Calculated properties

With DFT (r2SCAN), we obtain for Y2Ni3PdGe4 [P-4m2] an energy above hull of 7 meV/atom, a cohesive energy of 4.92 eV/atom, a states at Fermi level of 0.52 per eV per atom, an unenhanced Sommerfeld coefficient of 12.2 mJ/(mol K²) and a density of 7.65 g/cm³.
Calculations on Na3PaHf2Te6 [P-1] with r2SCAN+rVV10 yield an energy above hull of 53 meV/atom, a cohesive energy of 4.23 eV/atom, a states at Fermi level of 0.24 per eV per atom, an unenhanced Sommerfeld coefficient of 6.8 mJ/(mol K²), a density of 6.88 g/cm³ and a formation energy with spin-orbit coupling of -0.996 eV/atom.
Calculations on MgHgSe2 [Cm] with r2SCAN+rVV10 yield an isochoric heat capacity (50 K) of 41.2 J/(mol K), an isochoric heat capacity (100 K) of 68.0 J/(mol K), an isochoric heat capacity (200 K) of 88.4 J/(mol K), an isochoric heat capacity (298 K) of 94.4 J/(mol K), an isochoric heat capacity (600 K) of 98.4 J/(mol K) and an isochoric heat capacity (1000 K) of 99.2 J/(mol K).
Calculations on Eu2PI [R-3m] with r2SCAN+rVV10 yield an isochoric heat capacity (50 K) of 50.0 J/(mol K), an isochoric heat capacity (100 K) of 77.2 J/(mol K), an isochoric heat capacity (200 K) of 92.4 J/(mol K), an isochoric heat capacity (298 K) of 96.4 J/(mol K), an isochoric heat capacity (600 K) of 98.8 J/(mol K) and an isochoric heat capacity (1000 K) of 99.6 J/(mol K).